First-principles data

AlPt<sub>2</sub>Y (No. 62) by DFT-r2SCAN → electric field gradient V<sub>zz</sub> at Y -4.35 ×10²¹ V/m², asymmetry parameter of the electric field gradient at Y 0.18, electric field gradient V<sub>zz</sub> at Al 1.97 ×10²¹ V/m², asymmetry parameter of the electric field gradient at Al 0.08, magnitude of e²qQ/h at the Al site 6.99 MHz, highest Al NQR frequency 2.10 MHz
YbAg3Al2 (Cmmm) by DFT-r2SCAN → Re ε<sub>r</sub> at 633 nm wavelength -5.0, dielectric loss factor ε″ at 633 nm wavelength 11
PdNi<sub>5</sub>S<sub>8</sub> (No. 216) by DFT-HSE06 → computed electronic band gap 0.00 eV
Ir<sub>5</sub>CrAs (No. 123) by DFT-PBEsol → ρ 17.76 g cm⁻³, avg. NN distance r<sub>NN</sub> 2.548 Å, lattice parameter along the a axis 3.862 Å, unit-cell edge length c 6.819 Å, first-shell ⟨d⟩ at the Ir site 2.657 Å
Pt2ZnSi2 (C2/m), (110) surface, 12.4 Å film by DFT-PBEsol (remark: doubtful: the cells may differ in a second way, such as a distortion that only some of them made, so their differences needn't come from the stated change) → vacuum work function 4.78 eV
Sn<sub>3</sub>O<sub>4</sub> (No. 135) by DFT-r2SCAN → formation energy per atom -1.57 eV atom⁻¹
NaLuCl4 (Pbcn) by r2SCAN+rVV10 → specific heat at constant volume at 298 K 0.417 J/(g K)
C4H4Li2O6 (P21/c) by r2SCAN+rVV10 → CBM effective mass 5.20 mₑ
TiCu<sub>2</sub>Te<sub>3</sub> (No. 12), tellurium-site iodine (I<sub>Te</sub>), 4i site at (0.09, 0, 0.83), under the growth conditions most favorable for the defect by r2SCAN with HSE06 band edges → defect formation energy at mid-gap 0.94 eV
SnSTe (No. 5) by DFT-HSE06 → lattice parameter along the a axis 6.104 Å, length of lattice vector b 6.724 Å, unit-cell edge length c 10.51 Å
Ge<sub>6</sub>SiC (No. 156) by DFT-r2SCAN → lattice parameter along the a axis 3.813 Å, unit-cell edge length c 12.54 Å, ρ 5.003 g cm⁻³, avg. NN distance r<sub>NN</sub> 2.264 Å
matlockite-type NdOCl, antisite oxygen on the chlorine sublattice (O<sub>Cl</sub>) by DD-RSH-CAM (remark: 4f levels left out) → (0/-) CTL above the VBM 3.51 eV, (0/-) CTL below the CBM 3.73 eV
TiMnSe<sub>3</sub> (No. 12) by DFT-r2SCAN → Ti–Se nearest-neighbor distance 2.56 Å, Mn–Se nearest-neighbor distance 2.61 Å
Cs3UF8 (P63mc) by r2SCAN+U shifted to the HSE06 gap → refractive index extrapolated to infinite wavelength 1.54, high-frequency dielectric constant 2.37, refractive index at a wavelength of 589 nm 1.55, birefringence Δn at long wavelengths 0.000, optical birefringence at 589 nm 0.000, Abbe value 56
Ag2Te2O7 (Imma) by DFT-r2SCAN → atomic volume 12.9 Å³/atom
NiMnP<sub>2</sub>O<sub>8</sub> (No. 11) by r2SCAN+U shifted to the HSE06 gap → computed absorption edge offset above E<sub>g</sub> 0.04 eV, direct optical absorption onset E<sub>onset</sub> at 10 μm⁻¹ 2.37 eV, direct absorption coefficient at 589 nm 1.6 per μm, ideal PCE at 0.5 μm absorber thickness (direct transitions only) 20.4 %